| crystal | symmetry | functional | result |
|---|---|---|---|
| rhombohedral Be5CdSe6 | R3, rhombohedral | PBEsol, with HSE06's band energies | acoustic-phonon contribution to the hole resistivity, to the nearest 5% 5 %; momentum relaxation time τm for holes 52 fs; hole mobility μh along the tetragonal, trigonal or hexagonal c axis 73 cm² V⁻¹ s⁻¹; full-matrix-element hole mobility along the axis where it is largest 170 cm² V⁻¹ s⁻¹; magnitude of the thermoelectric power α for hole doping of 10¹⁸ cm⁻³ within that model 390 μV/K; m*_DOS,h (HSE06 bands) 0.61 m_0 |
| cubic magnesium sulfide | F-43m, cubic | PBEsol, with HSE06's band energies | acoustic-phonon contribution to the hole resistivity, to the nearest 5% 30 %; momentum relaxation time τm for holes 9 fs; full-matrix-element hole mobility along the axis where it is largest 9 cm² V⁻¹ s⁻¹; magnitude of the thermoelectric power α for hole doping of 10¹⁸ cm⁻³ within that model 630 μV/K; m*_DOS,h (HSE06 bands) 3.53 m_0; product of the hole mobility and the 3/2 power of the relative DOS effective mass 57 cm² V⁻¹ s⁻¹ |